Crystal & Symmetry & Functional & Conventional cell volume (16 atoms) [Å³] \\
\hline
lithium indium gallium sulfide (Li2InGaS4) & P21 & DFT-r2SCAN & 342.9 \\